According to r2SCAN+D3(BJ), hexagonal GaTe [P6₃/mmc] has a conventional cell volume of 243.2 Å³ and a number of formula units Z of 4.
At the PET-MAD-S 1.6 (machine-learned potential) level, In₃B₄N₆As [R3m] shows a conventional cell volume (hexagonal axes, Z = 3) of 465.8 Å³ and a volume per atom of 11.09 Å³.